Calculated properties

Formula  Space group  System  Theory  Result
Gd-Mg compound GdMg3  #225  (110) facet, GdMg3-terminated, with GdMg3 beneath  r²SCAN  outward relaxation of surface Gd atoms relative to the slab center -0.15 Å
A15 V3Co  -  (110) facet, terminated by half a plane of V, with V and Co beneath  r²SCAN  outward relaxation of surface V atoms relative to the slab center -0.24 Å